Computed values

- K2PbHgF8 (P2/m): r2SCAN calculated band gap 3.3 eV
- orthorhombic PtIrNiTi (No. 47): r2SCAN net moment 0.2 μB per atom
- monoclinic Sc12K2Ge3PS11 (No. 5): r2SCAN volume 21 Å³ per atom
- rhombohedral Sn2O3 (No. 148), O-site F: r2SCAN+rVV10 with HSE06 band edges (remark: further charges may be stable) transition level above valence band (+1/-1) 1.75 eV, transition level below conduction band (+1/-1) 1.46 eV
- monoclinic Al2SrTeO6 (No. 15): r2SCAN rms displacement at 298 K (Sr, a) 0.095 Å, rms displacement at 298 K (Sr, b) 0.085 Å, rms displacement at 298 K (Sr, c) 0.075 Å, rms displacement at 298 K (Al, a) 0.072 Å, rms displacement at 298 K (Al, b) 0.080 Å, rms displacement at 298 K (Al, c) 0.068 Å
- U2RuC2 (I4/mmm): r2SCAN largest spin moment within a sphere 0.88 μB
- monoclinic In2Ga2As2PSb (No. 3): SevenNet-l3i5 (machine-learned potential) elastic Debye temperature 248.0 K
- orthorhombic Bi2Mg (No. 63): r2SCAN+rVV10 volume 28 Å³ per atom
- triclinic C24H28N4O14 (No. 1): HSE06 calculated least direct gap 2.73 eV, calculated band gap with spin-orbit coupling 2.62 eV
- monoclinic PaK2F7 (No. 15): r2SCAN mean on site force constant (K) 39 N/m, mean on site force constant (Pa) 507 N/m, mean on site force constant (F) 98 N/m
- orthorhombic CuPd8Si2 (No. 71): r2SCAN colour CIELAB (L*) 82, colour CIELAB (a*) 1, colour CIELAB (b*) 4, colour CIELAB (C*) 4
- CaFe2O4-type Sc2SrO4, Sr-site Dy, growth conditions giving the lowest defect formation energy: r2SCAN with HSE06 band edges (remark: further charges may be stable) formation energy with Fermi level at valence band top (charge +1) -3.98 eV
- tetragonal AlGa2MgBa (No. 119): PBEsol lowest optical phonon at the zone centre (negative if imaginary) 94.37 cm⁻¹
- tetragonal Ba4Sb2N (No. 139): r2SCAN+rVV10 interband ε2 (0.5 eV) 7.1, interband ε2 (0.75 eV) 2.5, interband ε2 (1 eV) 0.71, interband ε2 (1.25 eV) 0.48, interband ε2 (1.5 eV) 0.49, interband ε2 (2 eV) 2.6
- monoclinic Ca5SeS4 (No. 12), S interstitial, growth conditions giving the lowest defect formation energy: r2SCAN with HSE06 band edges formation energy with Fermi level at valence band top (charge +2) 1.88 eV, formation energy with Fermi level at valence band top (charge +1) 1.97 eV, formation energy with Fermi level at valence band top (charge 0) 2.24 eV, formation energy with Fermi level at valence band top (charge -1) 5.61 eV, formation energy with Fermi level at valence band top (charge -2) 8.37 eV
- rhombohedral AlScCO (No. 166): r2SCAN shear modulus 130 GPa, Young's modulus 316 GPa